Computed values

crystal, space group, theory, result
Sc3Ru4In, R-3m, r²SCAN, mean atoms-in-molecules (AIM) charge on Sc 1.50 e; mean atoms-in-molecules (AIM) charge on Ru -1.20 e; mean atoms-in-molecules (AIM) charge on In 0.31 e
Fr2PbS2, P21/c, r²SCAN+rVV10, mean atoms-in-molecules (AIM) charge on Fr 0.79 e; mean atoms-in-molecules (AIM) charge on Pb 0.77 e; mean atoms-in-molecules (AIM) charge on S -1.17 e
TiNb2Bi, Cmcm, r²SCAN, mean atoms-in-molecules (AIM) charge on Ti 0.99 e; mean atoms-in-molecules (AIM) charge on Nb 0.10 e; mean atoms-in-molecules (AIM) charge on Bi -1.18 e
MgZrGa, I4/mmm, r²SCAN, mean atoms-in-molecules (AIM) charge on Zr 1.24 e; mean atoms-in-molecules (AIM) charge on Ga -2.43 e
triclinic BiTaO4, -, r²SCAN, mean atoms-in-molecules (AIM) charge on Bi 2.03 e; mean atoms-in-molecules (AIM) charge on Ta 3.03 e; mean atoms-in-molecules (AIM) charge on O -1.27 e
Ce2TeS2, P-3m1, r²SCAN+rVV10, mean atoms-in-molecules (AIM) charge on Ce 1.84 e; mean atoms-in-molecules (AIM) charge on Te -1.21 e; mean atoms-in-molecules (AIM) charge on S -1.24 e
Nb6InBi, Pm-3, r²SCAN, mean atoms-in-molecules (AIM) charge on Nb 0.29 e; mean atoms-in-molecules (AIM) charge on In -0.73 e; mean atoms-in-molecules (AIM) charge on Bi -1.02 e
SrFeGa3, Pm-3m, r²SCAN, mean atoms-in-molecules (AIM) charge on Sr 1.29 e; mean atoms-in-molecules (AIM) charge on Fe -0.38 e; mean atoms-in-molecules (AIM) charge on Ga -0.30 e
C28H34N8O4Se2, P-1, r²SCAN+rVV10, mean atoms-in-molecules (AIM) charge on C 0.45 e; mean atoms-in-molecules (AIM) charge on H 0.06 e; mean atoms-in-molecules (AIM) charge on O -1.23 e; mean atoms-in-molecules (AIM) charge on N -1.30 e; mean atoms-in-molecules (AIM) charge on Se 0.35 e
Pt5Cu3, R-3m, r²SCAN, mean atoms-in-molecules (AIM) charge on Pt -0.24 e; mean atoms-in-molecules (AIM) charge on Cu 0.40 e
CsCu2NbTe4, Pna21, r²SCAN+rVV10, mean atoms-in-molecules (AIM) charge on Cs 0.79 e; mean atoms-in-molecules (AIM) charge on Cu 0.14 e; mean atoms-in-molecules (AIM) charge on Nb 1.31 e; mean atoms-in-molecules (AIM) charge on Te -0.59 e
Ta3C2, P-3m1, r²SCAN, mean atoms-in-molecules (AIM) charge on Ta 1.34 e; mean atoms-in-molecules (AIM) charge on C -2.01 e
SrNi3Ge2, C2/m, r²SCAN, mean atoms-in-molecules (AIM) charge on Sr 1.35 e; mean atoms-in-molecules (AIM) charge on Ni -0.19 e; mean atoms-in-molecules (AIM) charge on Ge -0.39 e
NiPtTe2, P3m1, r²SCAN+rVV10, mean atoms-in-molecules (AIM) charge on Ni 0.10 e; mean atoms-in-molecules (AIM) charge on Pt -0.50 e; mean atoms-in-molecules (AIM) charge on Te 0.20 e
Zr4W3, P6/mmm, r²SCAN, mean atoms-in-molecules (AIM) charge on Zr 0.83 e; mean atoms-in-molecules (AIM) charge on W -1.11 e
IrPtGe2, Pmn21, r²SCAN, mean atoms-in-molecules (AIM) charge on Ir -0.61 e; mean atoms-in-molecules (AIM) charge on Pt -0.66 e; mean atoms-in-molecules (AIM) charge on Ge 0.63 e
C22H40N2O4, P-1, r²SCAN+rVV10, mean atoms-in-molecules (AIM) charge on C 0.27 e; mean atoms-in-molecules (AIM) charge on H 0.04 e; mean atoms-in-molecules (AIM) charge on O -1.25 e; mean atoms-in-molecules (AIM) charge on N -1.31 e
Rb4PtO4, C2/m, r²SCAN, mean atoms-in-molecules (AIM) charge on Rb 0.83 e; mean atoms-in-molecules (AIM) charge on Pt 1.17 e; mean atoms-in-molecules (AIM) charge on O -1.12 e
C5H8S2, P21/c, r²SCAN+rVV10, mean atoms-in-molecules (AIM) charge on C -0.05 e; mean atoms-in-molecules (AIM) charge on H 0.05 e; mean atoms-in-molecules (AIM) charge on S -0.06 e
CrCoAs2, P-3m1, r²SCAN, mean atoms-in-molecules (AIM) charge on Cr 0.96 e; mean atoms-in-molecules (AIM) charge on Co 0.16 e; mean atoms-in-molecules (AIM) charge on As -0.56 e
C9H3Cl4NO2, P212121, r²SCAN+rVV10, mean atoms-in-molecules (AIM) charge on C 0.42 e; mean atoms-in-molecules (AIM) charge on H 0.13 e; mean atoms-in-molecules (AIM) charge on O -1.14 e; mean atoms-in-molecules (AIM) charge on N -1.24 e; mean atoms-in-molecules (AIM) charge on Cl -0.17 e
C14H12Cl6Si2, P-1, r²SCAN+rVV10, mean atoms-in-molecules (AIM) charge on Si 2.93 e; mean atoms-in-molecules (AIM) charge on C -0.13 e; mean atoms-in-molecules (AIM) charge on H 0.05 e; mean atoms-in-molecules (AIM) charge on Cl -0.77 e
Sc5Mg4, I4/mmm, r²SCAN, mean atoms-in-molecules (AIM) charge on Sc 0.31 e; mean atoms-in-molecules (AIM) charge on Mg -0.39 e
LuIn3, Pm-3m, r²SCAN, mean atoms-in-molecules (AIM) charge on Lu 1.41 e; mean atoms-in-molecules (AIM) charge on In -0.47 e